Q: What does r2SCAN+rVV10 give for Sr3GaO (Pm-3m)?
A: The volume of the conventional unit cell is 132.6 Å³, the number of atoms in the cell is 5 and the volume per atom is 26.52 Å³.